DFT results

Au$_2$GdO$_4$ in C2/c was studied in DFT (r2SCAN), where its energy above hull (E$_{hull}$) equals 39 meV per atom, its cohesive energy E$_c$ equals 4.63 eV per atom, its volumetric mass density equals 11.09 g/cm3 and its DFT+SOC formation energy equals -1.465 eV per atom.
Within DFT (r2SCAN), HfZrTi2Ni4Ge4 in Pm (+3.38% shear strain between [010] and [001]) is found to have a softest optical mode frequency at q = 0 (negative if unstable) of 112.5 cm^-1.